DFT results

TaN (P63mc) by MACE-MPA-0 (machine-learned potential) (remark: doubtful: it relaxed to a cell whose proportions differ from the given one's by over 8%) => cell volume V (4 atoms) 50.65 Å³
tin carbide Sn3C5 (P-43m) by revTPSS => cell volume V (Z = 1) 104.3 Å³, volume per atom 13.04 Å³
lithium indium chloride LiIn5Cl6 (C2/m) by r²SCAN+rVV10 => cell volume V 638.2 Å³, number of formula units Z 2
Ga2 In2 S1 Se3 (Pm) by PET-OMAD-S+D3(BJ) (machine-learned potential) => cell volume V (8 atoms) 194.3 Å³
Cd2In3GaO8 (R-3m) by r²SCAN => cell volume V (hexagonal axes) 556.4 Å³, number of formula units Z 3, volume per atom 13.25 Å³
cobalt platinum silicide CoPtSi4 (P4/mmm) by r²SCAN => cell volume V (Z = 1) 84.54 Å³
MoNiRu intermetallic (P-6m2) by LDA => cell volume V (Z = 1) 38.89 Å³, volume per atom 12.96 Å³
zirconium gallium bismuth nitride Zr3GaBiN2 (P2_1/m) by r²SCAN => cell volume V (Z = 2) 234.4 Å³